Calculated properties

ordered Hf0.6Ti0.4Se1.6Te0.4 (space group Cm, monoclinic), sheet, 1L by rVV10 => cleavage energy 0.39 J/m²
Fe-Ga-Sn compound FeGa2Sn (space group P-1, triclinic) by r2SCAN => volume 19.1 Å³ per atom
TiTe (titanium monotelluride) (space group P4/nmm, tetragonal) by r2SCAN+rVV10 => nearest neighbours (Ti–Te) 2.81 Å
Mg12CuIn3 (space group P4/mmm) by r2SCAN => nearest neighbours (Mg–Cu) 2.94 Å, nearest neighbours (Mg–Mg) 2.94 Å, nearest neighbours (Mg–In) 3.13 Å